Simulation summary

Compound	Space group	Method	Conventional cell volume [Å³]	Number of formula units Z
Ti2SeS	Imm2	DFT (PBEsol)	123.5	2